{"formula": "Tl3MnAl2Te6", "sg": "C2/m", "xc": "r²SCAN+rVV10", "energy above hull [meV/atom]": 81, "cohesive energy [eV/atom]": 3.18, "states at Fermi level [per eV per atom]": 0.30, "unenhanced Sommerfeld coefficient [mJ/(mol K²)]": 8.5, "density [g/cm³]": 7.16, "formation energy with spin-orbit coupling [eV/atom]": -0.403}